CuAgCl8 [C2] was studied in vdW-DF-cx (remark: doubtful: it relaxed to a cell whose proportions differ from the given one's by over 8%), where its energy of mixing from AgCl4 and CuCl4 in the C2/m structure equals 4.192 meV/atom.